Task: estimate the r2SCAN+D3(BJ) result for Hf2TaS5Te in Cm.
Answer: cell volume V (18 atoms) 412.4 Å³

Q: What does HSE06 give for HfZr2Ir6Pt3 in C2/m?
A: The cell volume V is 370.3 Å³ and the number of atoms in the cell is 24.

Q: What does r²SCAN give for Ca2EuTaO6 in R-3?
A: The cell volume V (hexagonal axes, 30 atoms) is 413.1 Å³.

Task: estimate the AM05 result for AuCu3 in P-6m2.
Answer: cell volume V 52.56 Å³ and number of formula units Z 1

Task: estimate the r2SCAN+rVV10+SOC result for GaB4As3PSb in P1.
Answer: cell volume V 155.1 Å³ and number of atoms in the cell 10

Q: What does r²SCAN give for Cr2B2P in C2/m?
A: The cell volume V is 239.8 Å³ and the number of atoms in the cell is 20.

Q: What does r²SCAN give for K2SnP2O7 in P21/c?
A: The cell volume V (Z = 4) is 769.9 Å³.

Q: What does optPBE-vdW give for NiAs-type niobium(II) sulfide?
A: The cell volume V (Z = 2) is 63.45 Å³.